Simulation summary

Within GGA-PBEsol, Cs2CdZnF6 (Fm-3m) is found to have a conventional cell volume (40 atoms) of 645.9 Å³.
Cu2CdB2O6 (P21/c) was studied in r²SCAN, where its cell volume V equals 485.8 Å³, its number of atoms in the cell equals 44 and its volume per atom equals 11.04 Å³.